Simulation summary

When LaAmO4 (R-3m) is calculated with r2SCAN, the D(E$_F$) is 0.35 per eV per atom. When a (10$\bar{1}$1) slab of AlB2-type NbB$_2$ (P6/mmm, hexagonal) is calculated with LDA, the surface energy γ is 2.28 J/m². We ran r2SCAN on CuCdGaS3 (Cm) and found that its mean vibrational wavenumber of the Cu sublattice is 112 cm-1, its mean vibrational wavenumber of the Cd sublattice is 99 cm-1, its mean vibrational wavenumber of the Ga sublattice is 176 cm-1 and its mean vibrational wavenumber of the S sublattice is 268 cm-1. We ran r2SCAN on tetragonal Au$_8$Pd$_4$Y (I4/mmm, tetragonal) and found that its plasma energy is 4.61 eV, its Fermi velocity v$_F$ (rms) is 6.87 ×10⁵ m/s, its ρλ is 16.8 ×10⁻¹⁶ Ω m², its smallest principal plasma frequency is 4.12 eV, its maximum Drude plasma frequency is 4.83 eV and its product of resistivity and electron mean free path along the most favourable axis is 15.5 ×10⁻¹⁶ Ω m². When monoclinic PuAcK$_2$O$_6$ (P2$_1$/c, monoclinic) is calculated with r2SCAN, the computed minimum direct energy gap is 2.06 eV and the computed band gap with SOC is 1.42 eV. We ran HSE06 on Zr$_\text{i}$ in rhombohedral Zr$_7$Ba$_2$O$_{16}$ (R$\bar{3}$, rhombohedral) (remark: further charges may be stable) and found that its (+/0) defect level above the top of the valence band is 4.64 eV and its (+/0) defect level below the bottom of the conduction band is 0.78 eV. We ran HSE06 on orthorhombic GaCuSeS (I2$_1$2$_1$2$_1$, orthorhombic) and found that its high-frequency dielectric constant ε$_∞$ is 7.08, its refractive index is 2.66, its Δn is 0.005, its sub-bandgap reflectance is 0.206 and its electronic polarisability is 12.9 Å³ per formula unit. We ran r2SCAN+U+rVV10 on trigonal TcNiI$_6$ (P$\bar{3}$1m, trigonal) and found that its energy above the convex hull is 21 meV per atom, its mass density is 5.46 g/cm3 and its ΔH$_f$ (incl. SOC) is -0.208 eV/atom. When rhombohedral IrAg$_2$KCl$_6$ (R$\bar{3}$, rhombohedral) is calculated with r2SCAN+rVV10, the number of electrons in occupied 3p states per Cl atom is 5.5 and the VBM-referenced center of mass of the occupied Cl 3p partial DOS is -3.34 eV. We ran r2SCAN with HSE06 band edges on F on Se's site in AgAlSeS (Cc) and found that its (+/-) defect level above the top of the valence band is 1.94 eV and its (+/-) defect level below the bottom of the conduction band is 0.75 eV. When rhombohedral Ti$_2$Zr$_2$Ca$_2$SrBaO$_{12}$ (R3m, rhombohedral) is calculated with PBEsol, the CBM effective mass is 0.96 mₑ. When tetragonal IrMnBiO$_6$ (P4$_2$nm, tetragonal) (evaluated at temperature T = 300 K) is calculated with r2SCAN+U, the cubic-to-harmonic force ratio in percent at classical thermal displacements is 16, the percent of heat-carrying phonon scattering due to four-phonon processes is 5 and the tunnelling contribution as a percentage of thermal conductivity is 11. When a (11$\bar{2}$0) slab of trigonal Ti$_2$N (P$\bar{3}$1m, trigonal) (film thickness 10.2 Å) is calculated with HISS, the computed bandgap energy is 0.00 eV. When trigonal ReNiAsO$_7$ (P$\bar{3}$, trigonal) is calculated with r2SCAN+U+rVV10, the B$_0$ is 71 GPa. We ran PBEsol+D3(BJ) on cubic ZnRbCsTe (F$\bar{4}$3m, cubic) (remark: without LO-TO splitting) and found that its maximum zone-center phonon frequency (no LO-TO splitting) is 95 cm-1. We ran PET-OMat-S (machine-learned potential) on Cs2CuNiAs2 (P1) and found that its atomic volume is 31.4 Å³ per atom. When iron dissolved at low concentration in CsCl-type RuSi (Pm$\bar{3}$m, cubic) is calculated with r2SCAN (remark: it replaces Si), the heat of solution ΔH$_{sol}$ at the solubility limit is 0.00 eV, the solute relaxation volume is 0.7 Å³ per solute atom and the magnetic moment of the solute atom is 3.3 Bohr magnetons. When tetragonal Pd$_7$GeAs$_2$ (I4/mmm, tetragonal) is calculated with r2SCAN, the interband contribution to ε$_2$ at 0.5 eV is 78, the interband contribution to ε$_2$ at 0.75 eV is 51, the interband contribution to ε$_2$ at 1 eV is 55, the interband contribution to ε$_2$ at 1.25 eV is 40, the interband contribution to ε$_2$ at 1.5 eV is 26 and the interband contribution to ε$_2$ at 2 eV is 20. When C20H5F5 (P-1) is calculated with r2SCAN+rVV10, the energy above the convex hull is 555 meV per atom, the crystal binding energy relative to isolated atoms is 5.68 eV/atom and the mass density is 1.58 g/cm3. When triclinic C$_{17}$H$_{13}$ClN$_2$O (P$\bar{1}$, triclinic) is calculated with r2SCAN+rVV10 shifted to the HSE06 gap, the absorption threshold for vertical transitions at α = 1 μm⁻¹ is 3.34 eV, the computed offset of the absorption onset above the band gap is 0.12 eV, the absorption threshold for vertical transitions at α = 10 μm⁻¹ is 3.52 eV, the direct contribution to the absorption coefficient at 589 nm is 0.00 per μm and the ideal solar cell efficiency for a 0.5 μm thick absorber with direct absorption only is 2.0 %. We ran r2SCAN + SOC on p-type conduction in monoclinic BaC$_2$ (C2/c, monoclinic) and found that its Seebeck coefficient at 600 K and a carrier concentration of 1e+18 cm⁻³ is 821 uV/K, its Seebeck coefficient at 600 K and a carrier concentration of 1e+19 cm⁻³ is 623 uV/K, its Seebeck coefficient at 600 K and a carrier concentration of 1e+20 cm⁻³ is 424 uV/K and its Seebeck coefficient at 600 K and a carrier concentration of 1e+21 cm⁻³ is 229 uV/K. When monoclinic ScPaBa$_2$As$_4$ (P2/m, monoclinic) is calculated with r2SCAN + SOC, the VB spin splitting is 0.00 meV, the valence-band spin-splitting constant is 0.00 eV Å, the conduction-band spin splitting Δ$_c$ is 0.00 meV and the conduction-band spin-splitting coefficient α is 0.00 eV Å. We ran G0W0+BSE on monoclinic SnSr$_2$H$_8$ (C2/m, monoclinic) and found that its electron–hole binding energy of the lowest direct excitonic state is 0.701 eV and its BSE refractive index at 589 nm is 2.028. We ran r2SCAN+rVV10 on MgRh$_2$O$_4$(100) (Fd$\bar{3}$m) on a NaBr(100) (Fm$\bar{3}$m) substrate and found that its work of separation is 0.983 J/m², its closest atomic contact across the interface is 2.22 Å and its interface dipole potential is 1.42 eV. We ran r2SCAN+U on monoclinic Cr$_3$Mn$_5$O$_{16}$ (Cm, monoclinic) and found that its Bader volume averaged over Mn sites is 6.8 Å3, its Bader volume averaged over Cr sites is 6.9 Å3 and its Bader volume averaged over O sites is 11.9 Å3. When In6Ga2N (Fm-3m) is calculated with MACE-MPA-0 (machine-learned potential) (remark: without LO-TO splitting), the maximum zone-center phonon frequency (no LO-TO splitting) is 161 cm-1. When amorphous Fe64Co18B10Ta8 is calculated with r2SCAN (remark: a learned potential made the glass), the isochoric specific heat capacity from harmonic phonons at 100 K is 0.205 J/g·K, the isochoric specific heat capacity from harmonic phonons at 150 K is 0.280 J/g·K, the isochoric specific heat capacity from harmonic phonons at 200 K is 0.321 J/g·K, the isochoric specific heat capacity from harmonic phonons at 250 K is 0.345 J/g·K, the isochoric specific heat capacity from harmonic phonons at 300 K is 0.361 J/g·K and the isochoric specific heat capacity from harmonic phonons at 400 K is 0.377 J/g·K. When Rb3AgPu2S6 (C2/m) is calculated with r2SCAN+rVV10, the m$_h$* at 8° from [10$\bar{1}$] is 1.7 mₑ, the m$_h$* (∥ b) is 3.0 mₑ and the effective hole mass m$_h$ parallel to [101] is 17 mₑ. We ran r2SCAN on tetragonal Zn$_3$CuSr$_2$Ge$_4$ (P$\bar{4}$m2, tetragonal) and found that its reflectance at a wavelength of 450 nm is 51 %, its reflectance at a wavelength of 550 nm is 44 %, its reflectance at a wavelength of 633 nm is 47 % and its reflectance at a wavelength of 650 nm is 49 %. We ran vdW-DF-cx on AlGaS3 (Cc) (remark: doubtful: it includes the strain energy of another functional's geometry) and found that its enthalpy of mixing ΔH$_{mix}$ from the I41md end members Ga$_2$S$_3$ and Al$_2$S$_3$ is 2.772 meV per atom. We ran r2SCAN shifted to the HSE06 gap on orthorhombic Cu$_2$Cs$_3$O$_4$ (Cmcm, orthorhombic) and found that its computed offset of the absorption onset above the band gap is 0.05 eV, its absorption threshold for vertical transitions at α = 10 μm⁻¹ is 2.27 eV, its direct contribution to the absorption coefficient at 589 nm is 0.00 per μm and its ideal solar cell efficiency for a 0.5 μm thick absorber with direct absorption only is 9.4 %. When a-Te$_{0.56}$Sb$_{0.44}$ is calculated with r2SCAN with HSE06's shift (remark: a learned potential made the glass), the refractive index at 1550 nm is 5.366.